DFT results

r2SCAN+rVV10 run on RbPH2Cl8 (P-1) finished: electric field gradient (EFG) V_zz at hydrogen nuclei = 2.20 ×10²¹ V/m², H quadrupolar asymmetry parameter η_Q = 0.02, modulus of the hydrogen nuclear quadrupole coupling e²Qq/h = 0.152 MHz, highest H NQR frequency = 0.115 MHz
r2SCAN run on La₄RuPd₂ (C2/m) finished: electric field gradient (EFG) V_zz at ruthenium nuclei = 6.02 ×10²¹ V/m², Ru quadrupolar asymmetry parameter η_Q = 0.12, modulus of the ruthenium nuclear quadrupole coupling e²Qq/h = 66.9 MHz, highest Ru NQR frequency = 20.0 MHz, electric field gradient (EFG) V_zz at palladium nuclei = -6.28 ×10²¹ V/m², Pd quadrupolar asymmetry parameter η_Q = 0.90
r2SCAN run on La₂Pd₄Ga₃Bi (P4̄m2) finished: electric field gradient (EFG) V_zz at lanthanum nuclei = 4.10 ×10²¹ V/m², La quadrupolar asymmetry parameter η_Q = 0.97, modulus of the lanthanum nuclear quadrupole coupling e²Qq/h = 20.4 MHz, highest La NQR frequency = 3.93 MHz, electric field gradient (EFG) V_zz at bismuth nuclei = -38.2 ×10²¹ V/m², Bi quadrupolar asymmetry parameter η_Q = 0.00
r2SCAN run on CsHS2O6F2 (C2/c) finished: electric field gradient (EFG) V_zz at cesium nuclei = -2.26 ×10²¹ V/m², Cs quadrupolar asymmetry parameter η_Q = 0.85, modulus of the cesium nuclear quadrupole coupling e²Qq/h = 0.187 MHz, highest Cs NQR frequency = 0.037 MHz, electric field gradient (EFG) V_zz at hydrogen nuclei = 0.54 ×10²¹ V/m², H quadrupolar asymmetry parameter η_Q = 0.72
r2SCAN run on LaIrSn₂ (Cmcm) finished: electric field gradient (EFG) V_zz at lanthanum nuclei = 7.82 ×10²¹ V/m², La quadrupolar asymmetry parameter η_Q = 0.21, modulus of the lanthanum nuclear quadrupole coupling e²Qq/h = 38.9 MHz, highest La NQR frequency = 8.31 MHz
r2SCAN run on CaIr2Al5 (Immm) finished: electric field gradient (EFG) V_zz at calcium nuclei = 3.89 ×10²¹ V/m², Ca quadrupolar asymmetry parameter η_Q = 0.30, modulus of the calcium nuclear quadrupole coupling e²Qq/h = 3.84 MHz, highest Ca NQR frequency = 0.816 MHz
r2SCAN run on Ca₂Au₂GaAl₃ (Cm) finished: electric field gradient (EFG) V_zz at gallium nuclei = 2.99 ×10²¹ V/m², Ga quadrupolar asymmetry parameter η_Q = 0.74, modulus of the gallium nuclear quadrupole coupling e²Qq/h = 12.4 MHz, highest Ga NQR frequency = 6.71 MHz
r2SCAN run on SrVRuAs2 (I-4m2) finished: electric field gradient (EFG) V_zz at strontium nuclei = -3.78 ×10²¹ V/m², Sr quadrupolar asymmetry parameter η_Q = 0.09, modulus of the strontium nuclear quadrupole coupling e²Qq/h = 27.9 MHz, highest Sr NQR frequency = 4.64 MHz, electric field gradient (EFG) V_zz at vanadium nuclei = 3.19 ×10²¹ V/m², V quadrupolar asymmetry parameter η_Q = 0.89
r2SCAN+rVV10 run on La₃AuN (Pnma) finished: electric field gradient (EFG) V_zz at nitrogen nuclei = -0.56 ×10²¹ V/m², N quadrupolar asymmetry parameter η_Q = 0.32, modulus of the nitrogen nuclear quadrupole coupling e²Qq/h = 0.279 MHz, highest N NQR frequency = 0.231 MHz
r2SCAN+rVV10 run on KMgRhCl₆ (P312) finished: electric field gradient (EFG) V_zz at potassium nuclei = -1.54 ×10²¹ V/m², K quadrupolar asymmetry parameter η_Q = 0.00, modulus of the potassium nuclear quadrupole coupling e²Qq/h = 2.24 MHz, highest K NQR frequency = 1.12 MHz, electric field gradient (EFG) V_zz at magnesium nuclei = 0.30 ×10²¹ V/m², Mg quadrupolar asymmetry parameter η_Q = 0.00
r2SCAN run on Zr₃PdN (Cmcm) finished: electric field gradient (EFG) V_zz at nitrogen nuclei = -0.40 ×10²¹ V/m², N quadrupolar asymmetry parameter η_Q = 0.89, modulus of the nitrogen nuclear quadrupole coupling e²Qq/h = 0.197 MHz, highest N NQR frequency = 0.191 MHz
r2SCAN+U run on KMnMo₂O₈ (P1̄) finished: electric field gradient (EFG) V_zz at potassium nuclei = -2.27 ×10²¹ V/m², K quadrupolar asymmetry parameter η_Q = 0.33, modulus of the potassium nuclear quadrupole coupling e²Qq/h = 3.31 MHz, highest K NQR frequency = 1.68 MHz, electric field gradient (EFG) V_zz at manganese nuclei = -2.62 ×10²¹ V/m², Mn quadrupolar asymmetry parameter η_Q = 0.10